[r²SCAN with HSE06 band edges] Hf5Sn3/InP(001) stack (remark: this method failed its lab check): Ec − EF at the interface = 0.41 eV, EF − Ev at the interface = 0.93 eV
[r²SCAN with HSE06 band edges] ErAu/GaN(000-1) stack (remark: this method failed its lab check; 4f levels left out): Ec − EF at the interface = 0.51 eV, EF − Ev at the interface = 2.64 eV
[r²SCAN with HSE06 band edges] MoIr3 on AlN(0001) (remark: this method failed its lab check): Ec − EF at the interface = 3.24 eV, EF − Ev at the interface = 2.36 eV
[HSE06 hybrid DFT] Sb_Ge or Sb_Si substitutional defect at the CoSi2(001)/Si0.5Ge0.5(001) interface, 1.62×10¹⁴ atoms/cm² (remark: a nearly equal site gives another shift; an idealized interface; the same calculation in r2SCAN failed its lab check): n-type Schottky barrier height = 0.15 eV, p-type SBH = 0.78 eV
[r²SCAN+rVV10 with HSE06 band edges] GeO2(110) (rutile structure) covered by Cu3Au(111): Ec − EF at the interface = 0.48 eV
[r²SCAN with HSE06 band edges] ZrSi2 on SiGe(001): Ec − EF at the interface = 0.644 eV, EF − Ev at the interface = 0.391 eV
[r²SCAN+rVV10 with HSE06 band edges] MgF2(100) (rutile type) covered by Al(001): Ec − EF at the interface = 2.61 eV
[r²SCAN with HSE06 band edges] Ti/GaSb(001) stack (remark: this method failed a lab check: a barrier's change between two contacts on one III–V crystal; this method failed a lab check: a barrier's change between two nitrides or other such compounds on Si or Ge): Ec − EF at the interface = 0.34 eV, EF − Ev at the interface = 0.19 eV
[r²SCAN with HSE06 band edges] V/CdTe(110) stack (remark: this method failed a lab check: a barrier's change between two contacts on one III–V crystal; this method failed a lab check: a barrier's change between two nitrides or other such compounds on Si or Ge): Ec − EF at the interface = -0.152 eV, EF − Ev at the interface = 1.39 eV [lab value: V on CdTe: Schottky barrier for holes 1.07 eV]
[r²SCAN+rVV10 with HSE06 band edges] Pnma Pd3B(001) on F-43m ZnS(110) (remark: this method failed a lab check: a barrier's change between two metals on one substrate): Ec − EF at the interface = 1.57 eV, EF − Ev at the interface = 1.84 eV
[r²SCAN+rVV10 with HSE06 band edges] Cd(0001) on ZnWO4(010) (wolframite structure): Ec − EF at the interface = 0.39 eV
[r²SCAN with HSE06 band edges] Ti3Pt5/3C-SiC(001) stack (remark: this method failed its lab check): Ec − EF at the interface = 0.65 eV, EF − Ev at the interface = 1.57 eV
[r²SCAN+rVV10 with HSE06 band edges] CrB(010)/rhombohedral CuAlO2(01-12) interface (remark: this method failed a lab check: a barrier's change between two metals on one substrate): Ec − EF at the interface = 1.25 eV, EF − Ev at the interface = 2.25 eV
[r²SCAN+rVV10 with HSE06 band edges] VTc(100)/LaAsTe(101) interface (remark: this method failed a lab check: a barrier's change between two metals on one substrate): Ec − EF at the interface = 0.251 eV, EF − Ev at the interface = 0.204 eV
[r²SCAN with HSE06 band edges] Ba on Si(111): Ec − EF at the interface = 0.375 eV, EF − Ev at the interface = 0.744 eV
[r²SCAN+rVV10 with HSE06 band edges] NbGe2(10-10)/Ba3MgNb2O9(11-20) interface (remark: this method failed a lab check: a barrier's change between two metals on one substrate): Ec − EF at the interface = 0.250 eV, EF − Ev at the interface = 4.01 eV
[r²SCAN+rVV10 with HSE06 band edges] PrPt2(111)/IrF3(01-12) interface (remark: this method failed a lab check: a barrier's change between two metals on one substrate; 4f levels left out): Ec − EF at the interface = 2.12 eV, EF − Ev at the interface = 1.11 eV
[r²SCAN with HSE06 band edges] Ta2Si/Si(001) stack, with segregated Hf (remark: this method failed its lab check): Ec − EF at the interface = 0.28 eV, EF − Ev at the interface = 0.84 eV
[r²SCAN+rVV10 with HSE06 band edges] TaB2(0001)/CuBr(110) interface (remark: this method failed a lab check: a barrier's change between two metals on one substrate): Ec − EF at the interface = 1.19 eV, EF − Ev at the interface = 1.00 eV
[r²SCAN with HSE06 band edges] Nb3Os/3C-SiC(001) stack (remark: this method failed its lab check): Ec − EF at the interface = 0.70 eV, EF − Ev at the interface = 1.52 eV
[r²SCAN+rVV10 with HSE06 band edges] V2O5(001) (shcherbinaite type) covered by Cu(111): Ec − EF at the interface = 0.47 eV
[r²SCAN+rVV10 with HSE06 band edges] P6222 NbSi2(10-10) on I-42d CdSnP2(110) (remark: this method failed a lab check: a barrier's change between two metals on one substrate): Ec − EF at the interface = 0.419 eV, EF − Ev at the interface = 0.780 eV
[r²SCAN with HSE06 band edges] IrGe/4H-SiC(0001) stack (remark: this method failed its lab check): Ec − EF at the interface = 1.73 eV, EF − Ev at the interface = 1.41 eV
[r²SCAN with HSE06 band edges] Co/α-Ga2O3(0001) stack (remark: this method failed its lab check): Ec − EF at the interface = 1.50 eV, EF − Ev at the interface = 3.12 eV
[r²SCAN+rVV10 with HSE06 band edges] MoSi2(001)/Ba5Sb4(001) interface (remark: this method failed a lab check: a barrier's change between two metals on one substrate): Ec − EF at the interface = 0.482 eV, EF − Ev at the interface = 0.232 eV
[r²SCAN+rVV10 with HSE06 band edges] monolayer arsenene on TiN(110) (remark: the sheet didn't stay whole; this method failed a lab check: a barrier's change between two contacts, against spectra): Ec − EF at the interface = 0.77 eV, EF − Ev at the interface = 1.335 eV
[r²SCAN with hybrid band edges] GaN with an a-GeO1.45N0.36 overlayer (remark: a learned potential made the glass; this method failed a lab check: barrier for electrons): conduction band offset (CBO, barrier for electrons) = 0.896 eV
[r²SCAN+rVV10 with HSE06 band edges] Ta5N6(0001)/ScAlO3(110) interface (remark: this method failed a lab check: a barrier's change between two metals on one substrate): Ec − EF at the interface = 3.01 eV, EF − Ev at the interface = 3.53 eV
[r²SCAN with HSE06 band edges] ZrSi/Si(110) stack, with segregated Ge (remark: this method failed its lab check): Ec − EF at the interface = 0.31 eV, EF − Ev at the interface = 0.81 eV
[r²SCAN+rVV10 with HSE06 band edges] Nb(100) contact to 1L-WS2 (remark: the sheet didn't stay whole; this method failed a lab check: a barrier's change between two contacts, against spectra): Ec − EF at the interface = 0.715 eV, EF − Ev at the interface = 1.351 eV
[r²SCAN+rVV10 with HSE06 band edges] HfTe2(0001)/CuRhO2(10-14) interface (remark: this method failed a lab check: a barrier's change between two metals on one substrate): Ec − EF at the interface = 1.33 eV, EF − Ev at the interface = 0.961 eV
[r²SCAN with hybrid band edges] amorphous Si0.6La0.4O1.8 on monolayer MoS2 (remark: a learned potential made the glass; this method failed its lab check): conduction band offset (CBO, barrier for electrons) = 3.335 eV, valence band offset (VBO, barrier for holes) = 1.93 eV